With PBE force theorem, Monte Carlo, we obtain for Fe7Sn (Im-3m) (transition: Curie) a force-theorem Curie point of 1354 K.